a-SiO₂/mostly crystalline HfO₂ interface with a layer of Cs oxide at a coverage of 3.6×10¹⁴ cations/cm² by r2SCAN (remark: a learned potential made the glass; this method failed its lab check) → added thickness 2.045 angstrom, energy per cation relative to the crystalline oxide -2.216 eV